| Crystal | Symmetry | Theory | Result |
|---|---|---|---|
| Cs2NaSb | P63/mmc | r2SCANh | volume of the conventional unit cell 366.3 Å³; number of atoms in the cell 8; volume per atom 45.79 Å³ |
| Zr2FeCo3Si4 | P-4m2 | r2SCAN | cell volume 133.6 Å³; number of atoms in the cell 10 |
| C22H25Br2NO2S2Pb | P-1 | rVV10 | volume of the conventional unit cell (110 atoms) 1265 Å³ |
| Sc4Bi3Te | P6_3/mmc | r2SCAN+rVV10 | cell volume 422.9 Å³; number of formula units Z 2 |